First-principles data

r2SCAN predicts that CaMn2Si2 [I4/mmm] has a field gradient Vzz (Ca) of -0.64 ×10²¹ V/m², a field gradient's asymmetry (Ca) of 0.00, a quadrupole coupling size (Ca) of 0.631 MHz, a highest NQR line (Ca) of 0.135 MHz, a field gradient Vzz (Mn) of 1.25 ×10²¹ V/m² and a field gradient's asymmetry (Mn) of 0.00.
r2SCAN+rVV10 gives tetragonal Bi3 Pt4 Sb1 Sr2 [P4̄m2, #115] an electrons per atom (filled shells, Sb 5s) of 1.7, a band centre from the Fermi level (filled shells, Sb 5s) of -9.72 eV, an electrons per atom (filled shells, Sb 5p) of 3.6 and a band centre from the Fermi level (filled shells, Sb 5p) of -3.72 eV.